First-principles data

At the r²SCAN+rVV10, from the Fermi surface level, ordered Ta0.5Nb2.5Te2 (P4/mmm, #123) shows a ⟨ωp⟩ of 4.14 eV.
At the r²SCAN level, Li3O4Os (I4/mmm, #139) shows a mass density of 6.71 g/cc and an atomisation energy per atom of 4.74 eV atom⁻¹.
According to Boltzmann equation in PET-MAD, on a structure that the potential relaxed and DFT didn't, AlBiO4 (I41md, #109) (temperature: 300) has a mean LTC at 300 K (phonon Boltzmann equation, machine-learned force field) of 10.77 W m⁻¹ K⁻¹, a lattice thermal conductivity (LTC) along the highest-LTC direction, MLFF-based BTE, 300 K of 14.58 W m⁻¹ K⁻¹, a lattice thermal conductivity along the least conductive direction at 300 K (BTE, machine-learned potential) of 8.86 W m⁻¹ K⁻¹, a highest-to-lowest directional ratio of lattice thermal conductivity κl at 300 K obtained by solving the BTE with a machine learning potential (MLP) of 1.65, a MLIP-BTE average κ_lat at 300 K with no isotope scattering of 10.77 W m⁻¹ K⁻¹ and a phonon ⟨Γ/ω⟩ at 300 K (MLIP, BTE) of 1.7 %.
According to r²SCAN, rhombohedral Fe17Y2 (R-3m, #166) has a mass density of 7.16 g/cc, a decomposition energy ΔEd (compound minus competing phases) of 11 meV/atom, an atomisation energy per atom of 4.61 eV atom⁻¹ and a D(EF) of 0.49 per eV per atom. In experiments on Fe17Y2 (Th2Ni17 type, P63/mmc), the density is 7.266 g/cm³ (X-ray density).
At the PBEsol+D3 level, half-Heusler GaLiSi (remark: doubtful: the gap is so narrow that the bands may be crossed or inverted) shows a calculated bandgap energy of 0.14 eV.
According to vdW-DF2, a two-dimensional crystal of GaLaTe3 (P3m1, #156) (1-layer) has a cleavage energy Ecl of 0.30 J/m^2.
According to r²SCAN, AlB2-type B2Zr has a ΔHf of -1.07 eV atom⁻¹. As measured, it has a formation enthalpy of -78 kcal/mol, or -1.13 eV/atom (hexagonal).
At the r²SCAN level, Ba2Co2O5 (I4/mmm, #139) shows a mass density of 6.31 g/cc, an atomisation energy per atom of 5.02 eV atom⁻¹ and a D(EF) of 0.30 per eV per atom.